Calculated properties

r²SCAN with HSE06 band edges run on yttrium molybdate (Y2Mo3O12) in Pba2, #32, Co atom occupying a Mo lattice site, multiplicity 4, Wyckoff letter c, fractional position 0.2, 0.51, 0.09 (remark: further charges may be stable) finished: transition level above valence band (-2/-3) = 4.57 eV, transition level below conduction band (-2/-3) = 0.46 eV
r²SCAN with HSE06 band edges run on magnesium cyanamide (MgCN2) in R-3m, #166, Mg interstitial finished: transition level above valence band (+2/+1) = 2.15 eV, transition level below conduction band (+2/+1) = 2.94 eV
r2SCAN run on InGaZnO4 in P2/m, Al on Ga's site next to a vacancy of In, an ordered alloy (remark: the host may rearrange around Al_Ga–v_In(0); Al_Ga–v_In(-2) can rearrange into a lower defect; Al_Ga–v_In can rearrange into a lower defect) finished: transition level above valence band (0/-2) = 0.28 eV
r²SCAN with HSE06 band edges run on clinoenstatite (magnesium metasilicate), Si interstitial (remark: further charges may be stable) finished: transition level above valence band (+4/+2) = 2.91 eV, transition level below conduction band (+4/+2) = 3.81 eV, transition level above valence band (+2/0) = 4.53 eV, transition level below conduction band (+2/0) = 2.19 eV
r²SCAN with HSE06 band edges run on ordered Sc0.125Ga0.875N in Cm, #8, Si atom occupying a Ga lattice site, Wyckoff 4b, (x, y, z) = (0.25, 0.25, 0.5) finished: transition level above valence band (+1/0) = 3.36 eV, transition level below conduction band (+1/0) = 0.03 eV
HSE06 run on 4H-silicon carbide, Sc atom occupying a Si lattice site complexed with a Si-site vacancy (remark: Sc_Si–v_Si(-2) can rearrange into a lower defect; Sc_Si–v_Si(-3) can rearrange into a lower defect; Sc_Si–v_Si can rearrange into a lower defect) finished: transition level above valence band (-2/-3) = 2.61 eV, transition level below conduction band (-2/-3) = 0.53 eV
DD-RSH-CAM run on Ag1 Al1 S1 Se1 in Cc, #9, N atom occupying a S lattice site (remark: further charges may be stable) finished: transition level above valence band (0/-1) = 0.87 eV, transition level below conduction band (0/-1) = 2.46 eV
r²SCAN with HSE06 band edges run on Sr2ZnWO6 in P21/c, Zn on Sr's site (remark: further charges may be stable; The perfect crystal gains by a distortion that a defect or a carrier set off in another calculation, so it is probably unstable at 0 K, and these numbers are for the undistorted form) finished: transition level above valence band (+2/0) = 0.65 eV, transition level below conduction band (+2/0) = 3.93 eV
r²SCAN with HSE06 band edges run on Ba2 N3 V1 in Cmce, #64, Si atom occupying a N lattice site, crystallographic site 8f, atomic coordinates (0, 0.1, 0.37) finished: transition level above valence band (0/-1) = 1.53 eV, transition level below conduction band (0/-1) = 0.87 eV
r2SCAN run on β-gallium oxide, Zn atom occupying a Ga lattice site complexed with an interstitial Li atom finished: transition level above valence band (+2/+1) = -0.32 eV, transition level above valence band (+1/0) = -0.07 eV
HSE06 run on BaSi7N10 in Pc, O on N's site, site 2a at 0.22 0.16 0.34 finished: transition level above valence band (+1/-1) = 4.23 eV, transition level below conduction band (+1/-1) = 1.04 eV
r²SCAN with HSE06 band edges run on K1 Li4 Nb1 O5 in P-1, #2, Li-site vacancy, Wyckoff position 2i (0.16, -0.0, 0.38) (remark: further charges may be stable) finished: transition level above valence band (0/-1) = 1.56 eV, transition level below conduction band (0/-1) = 4.04 eV
HSE06 run on palladium nitrate (Pd(NO3)2) in P2_1/c, #14, F atom occupying an O lattice site, Wyck. 4e, frac. coords [0.03, 0.19, 0.21] finished: transition level above valence band (0/-1) = 1.94 eV, transition level below conduction band (0/-1) = 1.60 eV
HSE06 run on La10 Se19 in P4_2/n, #86, I atom occupying a Se lattice site, position 2a, x/a = 0.25, y/b = 0.25, z/c = 0.25 finished: transition level above valence band (+1/0) = 1.04 eV, transition level below conduction band (+1/0) = 0.01 eV
r²SCAN+rVV10 with HSE06 band edges run on S4 Sr1 Y2 in Cmcm, #63, F atom occupying a S lattice site, multiplicity 4, Wyckoff letter c, fractional position 0, 0.45, 0.25 finished: transition level above valence band (+1/0) = 2.22 eV, transition level below conduction band (+1/0) = 0.02 eV
HSE06 run on CuHgSeBr in Pmma, interstitial H finished: transition level above valence band (+1/0) = 0.64 eV, transition level below conduction band (+1/0) = 1.17 eV, transition level above valence band (0/-1) = 1.12 eV, transition level below conduction band (0/-1) = 0.70 eV
r²SCAN with HSE06 band edges run on Mg3 Nb2 O8 in Cmce, #64, Li atom occupying a Mg lattice site, Wyck. 8e, frac. coords [0.25, 0.13, 0.25] (remark: further charges may be stable) finished: transition level above valence band (0/-1) = 1.18 eV, transition level below conduction band (0/-1) = 4.93 eV